DFT results

| compound | symmetry | functional | energy above hull [meV/atom] | cohesive energy [eV/atom] | states at Fermi level [per eV per atom] | unenhanced Sommerfeld coefficient [mJ/(mol K²)] | density [g/cm³] |
|---|---|---|---|---|---|---|---|
| Sc₄MgRuGa₂ | R-3m | r2SCAN | 38 | 4.26 | 0.45 | 8.56 | 4.91 |